Computed values

[optB88-vdW+U] ZrCuSiAs-type LaZnAsO: softest optical mode frequency at q = 0 (negative if unstable) = 70.68 cm⁻¹
[PBEsol+D3(BJ)] cubic magnesium peroxide: softest optical mode frequency at q = 0 (negative if unstable) = 216.1 cm⁻¹, average high-frequency dielectric constant = 3.053, directionally averaged long-wavelength refractive index = 1.747, optical birefringence (extraordinary minus ordinary) = 0.000
[PBEsol] ordered Mg₀.₁₂₅Zn₀.₈₇₅S₀.₆₂₅Se₀.₃₇₅ (No. 156): softest optical mode frequency at q = 0 (negative if unstable) = 26.98 cm⁻¹, average high-frequency dielectric constant = 6.251, Tr(κL)/3 at room temperature = 11.19 W m-1 K-1, phonon thermal conductivity κph in the plane normal to c at room temperature = 12.57 W m-1 K-1, c-axis lattice thermal conductivity at room temperature = 8.437 W m-1 K-1, κl,avg (300 K, no isotope scattering) = 11.69 W m-1 K-1
[PBEsol] Sr₂AlAsO₆ (No. 225), ε = +2% along [111], all other strain components zero: softest optical mode frequency at q = 0 (negative if unstable) = 71.97 cm⁻¹
[PBEsol] scandium(III) sulfide (Sc₂S₃) (No. 167), (11-20) in-plane biaxial strain of +1.6%: softest optical mode frequency at q = 0 (negative if unstable) = 108.8 cm⁻¹, average high-frequency dielectric constant = 8.767, directionally averaged long-wavelength refractive index = 2.961
[r2SCAN] SrSiTeO₆ (No. 188), constrained to the BaSiTeO₆ lattice: softest optical mode frequency at q = 0 (negative if unstable) = 47.24 cm⁻¹, average high-frequency dielectric constant = 3.067, directionally averaged long-wavelength refractive index = 1.751, optical birefringence (extraordinary minus ordinary) = -0.128
[r2SCAN] Pt2Mo-type VNi₂ (No. 71), under uniaxial strain of +2% in the [001] direction: softest optical mode frequency at q = 0 (negative if unstable) = 193.9 cm⁻¹
[SOGGA11] tungsten triselenide (WSe₃) (No. 221), (001) in-plane biaxial strain of +0.8% (remark: doubtful): softest optical mode frequency at q = 0 (negative if unstable) = -51.42 cm⁻¹
[r2SCAN] PbCd₂SeTe₂ (No. 8), under uniaxial strain of +1.5% in the [010] direction: softest optical mode frequency at q = 0 (negative if unstable) = 23.91 cm⁻¹, average high-frequency dielectric constant = 7.467, directionally averaged long-wavelength refractive index = 2.732
[PET-OMat-S (machine-learned potential)] CuHg₂GaTe₄ (No. 121): softest optical mode frequency at q = 0 (negative if unstable) = 30.16 cm⁻¹
[PBEsol] In₃P₂N (No. 156): softest optical mode frequency at q = 0 (negative if unstable) = 43.84 cm⁻¹
[r2SCAN+D3(BJ)-ATM] Na₂PdO₃ (No. 12): softest optical mode frequency at q = 0 (negative if unstable) = 147.9 cm⁻¹, average high-frequency dielectric constant = 5.550, directionally averaged long-wavelength refractive index = 2.356
[HISS] SrMg₂H₆ (No. 162), (11-20) in-plane biaxial strain of -2.25%: softest optical mode frequency at q = 0 (negative if unstable) = 97.20 cm⁻¹
[PBEsol] HfZr₂Ni (No. 123), constrained to the HfZr₂Pd lattice: softest optical mode frequency at q = 0 (negative if unstable) = 91.70 cm⁻¹
[r2SCAN] BaRuCdH₆ (No. 8): softest optical mode frequency at q = 0 (negative if unstable) = 78.42 cm⁻¹, average high-frequency dielectric constant = 5.382, directionally averaged long-wavelength refractive index = 2.320
[PET-OMat-S (machine-learned potential)] ordered Mg₀.₈Zn₀.₂S (No. 119): softest optical mode frequency at q = 0 (negative if unstable) = 66.30 cm⁻¹, Tr(κL)/3 at room temperature = 14.31 W m-1 K-1, phonon thermal conductivity κph in the plane normal to c at room temperature = 17.18 W m-1 K-1, κl,avg (300 K, no isotope scattering) = 14.88 W m-1 K-1
[PET-OMat-S (machine-learned potential)] CaYRu₂Si₂ (No. 99): softest optical mode frequency at q = 0 (negative if unstable) = 122.3 cm⁻¹
[PET-OMAD-S (machine-learned potential)] BaInGeH (No. 156): softest optical mode frequency at q = 0 (negative if unstable) = 91.34 cm⁻¹
[HSE06] V₃Cu (No. 65), under 5 GPa pressure: softest optical mode frequency at q = 0 (negative if unstable) = 83.07 cm⁻¹
[PET-MAD-S 1.6 (machine-learned potential)] Ba2LaTaO6 (C2/m): softest optical mode frequency at q = 0 (negative if unstable) = 50.93 cm⁻¹
[MACE-MPA-0+D3(BJ) (machine-learned potential)] RbKPtH2 (R3m): softest optical mode frequency at q = 0 (negative if unstable) = 63.91 cm⁻¹
[PBEsol] NbVO5 (Pmn21), +0.8% biaxial strain in the (001) plane: softest optical mode frequency at q = 0 (negative if unstable) = 27.20 cm⁻¹, average high-frequency dielectric constant = 5.565, directionally averaged long-wavelength refractive index = 2.359
[r2SCAN] Pb₃ZnSTe₃ (No. 160), constrained to the Hg₃ZnSTe₃ lattice: softest optical mode frequency at q = 0 (negative if unstable) = -55.88 cm⁻¹
[PET-MAD-S 1.6 (machine-learned potential)] Ti₃Pd₅ (No. 123), (110) in-plane biaxial strain of +1.6%: softest optical mode frequency at q = 0 (negative if unstable) = 56.96 cm⁻¹
[r2SCAN] Y2AuO2 (I4/mmm): softest optical mode frequency at q = 0 (negative if unstable) = 51.31 cm⁻¹
[SevenNet-l3i5+D3(BJ) (machine-learned potential)] sulfur trioxide (SO₃) (No. 14): softest optical mode frequency at q = 0 (negative if unstable) = 34.59 cm⁻¹
[r2SCAN+D3(BJ)] C₇H₈Se (No. 4), under 0.5 GPa pressure: softest optical mode frequency at q = 0 (negative if unstable) = 31.99 cm⁻¹
[LDA] BaIrGe₂ (No. 166): softest optical mode frequency at q = 0 (negative if unstable) = 70.27 cm⁻¹
[HSE06] Zr₄Ge₂CN (No. 164): softest optical mode frequency at q = 0 (negative if unstable) = 82.05 cm⁻¹
[PBEsol] ordered Rb₀.₈K₀.₂H (No. 166), (0001) in-plane biaxial strain of -3%: softest optical mode frequency at q = 0 (negative if unstable) = 34.61 cm⁻¹, average high-frequency dielectric constant = 2.990, directionally averaged long-wavelength refractive index = 1.729, optical birefringence (extraordinary minus ordinary) = 0.006
[PET-OMat-S (machine-learned potential)] ordered Ba₁.₅Sr₀.₅Ag₂Se₃ (No. 8), (100) in-plane biaxial strain of -1%: softest optical mode frequency at q = 0 (negative if unstable) = 35.84 cm⁻¹
[PBEsol] Fe₆GaGe (No. 123): softest optical mode frequency at q = 0 (negative if unstable) = 151.3 cm⁻¹